Computed values

- rock-salt SnSb (Fm-3m): r²SCAN+rVV10 bulk modulus B_0 61 GPa
- BaSi2TeO8 (C2/m): r2SCAN bulk modulus B_0 70 GPa